DFT results

Task: estimate the r2SCAN+rVV10 result for Rb2Te5 in P212121.
Answer: cell volume V (Z = 4) 1079 Å³ and volume per atom 38.54 Å³

Q: What does r²SCAN give for Ta$_5$Au in C2/m, no. 12?
A: The cell volume V (12 atoms) is 214.2 Å³.

Task: estimate the optPBE-vdW result for Rh3Cu2 in R-3m.
Answer: cell volume V (hexagonal axes) 203.1 Å³ and number of atoms in the cell 15

Q: What does r2SCAN+rVV10 give for KTa$_2$O$_5$ in Cmmm, no. 65?
A: The cell volume V (Z = 2) is 197.1 Å³.